{"compound": "rhombohedral BaTiO3", "system": "nickel atom occupying a barium lattice site", "method": "DD-RSH-CAM", "emission width at 300 K (electron capture at charge +1) [eV]": 0.72}
{"compound": "KAlAs2O7", "space_group": "P-1", "method": "r2SCAN", "strongest infrared line [cm-1]": 904, "strongest infrared line's intensity [km/mol]": 878, "total infrared intensity [km/mol]": 6323, "highest polar longitudinal frequency [cm-1]": 1000}
{"compound": "Cu2MnSiS3Se", "space_group": "Cm, No. 8", "method": "PBEsol0", "calculated band gap [eV]": 3.0}
{"compound": "CsIn3", "space_group": "I-4m2, No. 119", "method": "r2SCAN", "bulk modulus [GPa]": 25}
{"compound": "IrPtIn2", "space_group": "P4/mmm, No. 123", "method": "r2SCAN", "colour CIELAB (L*)": 75, "colour CIELAB (a*)": 0.00, "colour CIELAB (b*)": 0.00, "colour CIELAB (C*)": 1}
{"compound": "BaAuAl2Si", "space_group": "I4mm, No. 107", "method": "r2SCAN", "mean Bader charge (Ba) [e]": 1.21, "mean Bader charge (Au) [e]": -2.46, "mean Bader charge (Al) [e]": 1.47, "mean Bader charge (Si) [e]": -1.68}
{"compound": "Cu3Au-type Pd3Sn", "system": "iron atom occupying a palladium lattice site, 1/24 substitution", "method": "PBEsol+SOC", "remark": "doubtful: the moment doesn't fit the electron count, so bands are partly filled on this k-mesh", "calculated gap between filled and empty levels [eV]": 0.000}
{"compound": "AuSn2Bi", "space_group": "Cmcm, No. 63", "method": "r²SCAN+rVV10", "bulk modulus [GPa]": 57}
{"compound": "Rb3LiMg2Cl8", "space_group": "P-3m1", "method": "HSE06", "calculated band gap [eV]": 6.4}
{"compound": "Pt2SbS4", "space_group": "I4_1/a, No. 88", "method": "r2SCAN", "colour CIELAB (L*)": 70, "colour CIELAB (a*)": 1, "colour CIELAB (b*)": -6, "colour CIELAB (C*)": 6}
{"compound": "MgZnTe2", "space_group": "P-4m2, No. 115", "system": "under biaxial strain of -1.5% in the (001) plane", "method": "DD-RSH-CAM", "calculated band gap [eV]": 3.0}
{"compound": "4H-SiC", "space_group": "P63mc", "system": "Ge on C's site, site 2b at 1/3 2/3 0.44", "method": "r²SCAN with HSE06 band edges", "remark": "further charges may be stable", "unpaired electrons (charge +1)": 1, "unpaired electrons (charge 0)": 0.00}